First-principles data

Task: estimate the PBEsol result for PbSi$_{4}$C$_{4}$Sn in No. 8.
Answer: DOS within ~0.2 eV of E$_{F}$ 0.156 states/eV per atom

Q: What does r2SCAN give for PtAu$_{5}$ in No. 189 (-2% uniaxial deformation along [1$\bar{1}$00])?
A: The DOS within ~0.2 eV of E$_{F}$ is 0.309 states/eV per atom and the axial stress under uniaxial loading (tensile positive) is -3.335 GPa.